## L12 NbIr3(110) on hexagonal BN(0001)
r2SCAN+rVV10 results
remark: this method failed a lab check: work of separation
work of separation: 0.793 J/m²

## rhombohedral Ni3Se2(10-11) on tetragonal TiAlN2(001) [rock salt (100)]
r2SCAN+rVV10 results
work of separation: 1.90 J/m²
shortest distance across: 1.94 Å
contact potential: 2.99 eV

## trigonal Te(10-10) on tetragonal Ba2CaWO6(110)
r2SCAN+rVV10 results
work of separation: 0.61 J/m²
shortest distance across: 2.14 Å
interface dipole: 2.32 eV

## tetragonal Sn(100) on tetragonal Nb3Si2(111)
r2SCAN+rVV10 results
work of separation: 2.64 J/m²
shortest distance across: 2.70 Å
contact potential: 0.0444 eV

## tetragonal XeIF7(110) on monoclinic AlGa3N4(010) [wurtzite (11-20)], lattice match 2
r2SCAN+rVV10 results
work of separation: 0.920 J/m²
shortest distance across: 1.71 Å
interface dipole: 0.970 eV

## P-3m1 BaMg2As2(0001) on Fd-3m La2Zr2O7(110)
r2SCAN+rVV10 results
work of separation: 0.876 J/m²
shortest distance across: 1.99 Å
interface dipole: 0.821 eV

## Al(001) on Al2O3(01−12) (corundum structure)
r2SCAN+rVV10 results
remark: this method failed a lab check: a work of adhesion's change between two substrates
work of separation: 0.99 J/m²
work of adhesion (at most twice the metal's surface energy): 0.99 J/m²
contact angle: 100 degrees
observed: Al on Al2O3 (α): work of adhesion 0.9 J/m² (single crystal, liquid metal, approximate value)

## tetragonal NiF2(101) on orthorhombic As2SO6(001)
r2SCAN+rVV10 results
work of separation: 0.582 J/m²
shortest distance across: 2.09 Å
interface dipole: 0.844 eV

## cubic La(111) on rhombohedral LaCuO2(01-12)
r2SCAN+rVV10 results
remark: this method failed a lab check: work of separation
work of separation: 1.53 J/m²

## trigonal PtS2(0001) on rhombohedral TlBiS2(0001)
r2SCAN+rVV10 results
work of separation: 0.21 J/m²
shortest distance across: 3.22 Å
interface dipole: 0.59 eV

## Rh(001) on an AlF3(10−10) substrate
r2SCAN+rVV10 results
remark: this method failed a lab check: a work of adhesion's change between two substrates
work of separation: 0.27 J/m²
work of adhesion (at most twice the metal's surface energy): 0.27 J/m²
contact angle: 156 degrees

## hexagonal InN(11-20) on tetragonal Ga2AsP(100) [zincblende (110)]
r2SCAN+rVV10 results
work of separation: 1.30 J/m²
shortest distance across: 1.77 Å
interface dipole: -0.43 eV

## cubic NaCl(100) on rock-salt LiH(100), lattice match 2
r2SCAN+rVV10 results
work of separation: 0.239 J/m²
shortest distance across: 2.45 Å
interface dipole: 0.104 eV

## Fm-3m TiN(100) on P63/mmc Hf(0001), fit 4
r2SCAN+rVV10 results
work of separation: 3.18 J/m²
shortest distance across: 2.14 Å
contact potential: -1.78 eV

## tetragonal SnO(001) on rhombohedral SnSb2Te4(0001)
r2SCAN+rVV10 results
work of separation: 0.287 J/m²
shortest distance across: 3.95 Å
interface dipole: -0.276 eV

## I4/m Ti4O5(100) on P63/mcm Hf5Ge3(0001)
r2SCAN+rVV10 results
work of separation: 2.93 J/m²
shortest distance across: 2.19 Å
contact potential: -0.257 eV